DFT results

## Ca₂MgPtO₆ (P2₁/c, monoclinic)
r2SCAN results
r.m.s. amplitude of vibration of platinum parallel to the a axis at 298 K: 0.055 Å
root mean square displacement (RMSD) of Pt along the crystallographic b axis at 298 K: 0.055 Å
rms vibrational amplitude of platinum in the c direction at 298 K: 0.054 Å
r.m.s. amplitude of vibration of oxygen parallel to the a axis at 298 K: 0.083 Å
root mean square displacement (RMSD) of O along the crystallographic b axis at 298 K: 0.083 Å
rms vibrational amplitude of oxygen in the c direction at 298 K: 0.083 Å